Simulation summary

Formula, Space group, Method, Result, expt.
rhombohedral SrCdSn₂O₆, "R3, No. 146", "a calculation of effective masses (r²SCAN on HSE06's structure, without spin-orbit coupling)", smallest principal effective mass of holes 1.63 m_e; hole effective mass in the heaviest direction 12.04 m_e; splitting between the top two valence bands at the VBM 0.27 eV; minimum interband spacing to the next-higher band over near-edge electron states 4.29 eV; minimum splitting between the top two valence bands near the VBM 0.05 eV, -
rhombohedral KLuO₂, "R-3m, No. 166", "a calculation of effective masses (r²SCAN on HSE06's structure, without spin-orbit coupling)", smallest principal effective mass of holes 1.18 m_e; hole effective mass in the heaviest direction 11.78 m_e; splitting between the top two valence bands at the VBM 0.00 eV; minimum interband spacing to the next-higher band over near-edge electron states 2.00 eV; minimum splitting between the top two valence bands near the VBM 0.00 eV, -
BiAlTeO6, P6322, "a calculation of effective masses (r²SCAN on HSE06's structure, without spin-orbit coupling)", smallest principal effective mass of holes 0.68 m_e; hole effective mass in the heaviest direction 0.94 m_e; splitting between the top two valence bands at the VBM 0.89 eV; minimum interband spacing to the next-higher band over near-edge electron states 0.96 eV; minimum splitting between the top two valence bands near the VBM 0.74 eV; energy of the lowest opposite-spin conduction state above the conduction band minimum 0.00 eV, -
orthorhombic YSnSbO₆, "Pna2₁, No. 33", "a calculation of effective masses (r²SCAN on HSE06's structure, without spin-orbit coupling)", smallest principal effective mass of holes 5.69 m_e; hole effective mass in the heaviest direction 35.54 m_e; splitting between the top two valence bands at the VBM 0.03 eV; minimum interband spacing to the next-higher band over near-edge electron states 1.34 eV; minimum splitting between the top two valence bands near the VBM 0.00 eV; energy of the lowest opposite-spin conduction state above the conduction band minimum 0.00 eV, -
orthorhombic LiBeAs, "Pnma, No. 62", "a calculation of effective masses (r²SCAN on HSE06+D3's structure, without spin-orbit coupling)", smallest principal effective mass of holes 0.23 m_e; hole effective mass in the heaviest direction 2.62 m_e; splitting between the top two valence bands at the VBM 0.05 eV; minimum interband spacing to the next-higher band over near-edge electron states 0.00 eV; minimum splitting between the top two valence bands near the VBM 0.01 eV; larger of mean me* and mean mh* at the r²SCAN level 0.51 m_e, -
hexagonal LiBeSb, "P6₃mc, No. 186", "a calculation of effective masses (r²SCAN on HSE06's structure, without spin-orbit coupling)", smallest principal effective mass of holes 0.10 m_e; hole effective mass in the heaviest direction 0.55 m_e; splitting between the top two valence bands at the VBM 0.16 eV; minimum interband spacing to the next-higher band over near-edge electron states 0.68 eV; minimum splitting between the top two valence bands near the VBM 0.08 eV; larger of mean me* and mean mh* at the r²SCAN level 0.36 m_e, -
rhombohedral NaZn₂ScO₄, "R-3m, No. 166", "a calculation of effective masses (r²SCAN on HSE06's structure, without spin-orbit coupling)", smallest principal effective mass of holes 1.30 m_e; hole effective mass in the heaviest direction 10.16 m_e; splitting between the top two valence bands at the VBM 0.00 eV; minimum interband spacing to the next-higher band over near-edge electron states 1.25 eV; minimum splitting between the top two valence bands near the VBM 0.00 eV, -
rhombohedral InTe, "R3m, No. 160", "a calculation of effective masses (r²SCAN on HSE06's structure, without spin-orbit coupling)", smallest principal effective mass of holes 0.189 m_e; hole effective mass in the heaviest direction 1.862 m_e; splitting between the top two valence bands at the VBM 0.82 eV; average effective mass of the heavier carrier 0.47 m_e, "InTe (tetragonal, I4/mcm): hole mass 0.26 m_e"
trigonal SnAs₂O₆, "P-31m, No. 162", "a calculation of effective masses (r²SCAN on HSE06's structure, without spin-orbit coupling)", smallest principal effective mass of holes 0.37 m_e; hole effective mass in the heaviest direction 0.85 m_e; splitting between the top two valence bands at the VBM 2.42 eV; minimum interband spacing to the next-higher band over near-edge electron states 2.01 eV; minimum splitting between the top two valence bands near the VBM 2.22 eV, -
LaSI, R-3m, "a calculation of effective masses (r²SCAN on HSE06+D3's structure, without spin-orbit coupling)", smallest principal effective mass of holes 0.68 m_e; hole effective mass in the heaviest direction 1.21 m_e; splitting between the top two valence bands at the VBM 0.65 eV; minimum interband spacing to the next-higher band over near-edge electron states 0.66 eV; minimum splitting between the top two valence bands near the VBM 0.52 eV, -
tetragonal TlAlSe₂, "I4/mcm, No. 140", "a calculation of effective masses (r²SCAN on HSE06's structure, without spin-orbit coupling)", smallest principal effective mass of holes 0.46 m_e; hole effective mass in the heaviest direction 2.87 m_e; splitting between the top two valence bands at the VBM 0.56 eV; minimum interband spacing to the next-higher band over near-edge electron states 2.80 eV; minimum splitting between the top two valence bands near the VBM 0.28 eV; larger of mean me* and mean mh* at the r²SCAN level 0.64 m_e, -
orthorhombic SrLaCuS₃, "Pnma, No. 62", "a calculation of effective masses (r²SCAN on HSE06's structure, without spin-orbit coupling)", smallest principal effective mass of holes 0.70 m_e; hole effective mass in the heaviest direction 1.61 m_e; splitting between the top two valence bands at the VBM 0.24 eV; minimum interband spacing to the next-higher band over near-edge electron states 0.09 eV; minimum splitting between the top two valence bands near the VBM 0.13 eV; energy of the lowest opposite-spin conduction state above the conduction band minimum 0.00 eV, -